First-principles data

non-crystalline Al25Hf12.5O62.5 (at.%), aluminum-site chromium, site-averaged, EF at the VBM, referenced to bcc Cr and fcc Al
functional: DFT-r2SCAN
remark: the same calculation in HSE06 failed its lab check; a learned potential made the glass
formation energy (charge +3): 0.82 eV
formation energy (charge +2): 0.93 eV
formation energy (charge +1): 1.47 eV
formation energy (charge 0): 3.10 eV
formation energy (charge -1): 6.44 eV

Sc2S3 in Fddd, interstitial hydrogen atom, at the chemical potential limit most favorable to the defect
functional: r²SCAN with HSE06 band edges
remark: further charges may be stable
formation energy with Fermi level in mid gap: 0.89 eV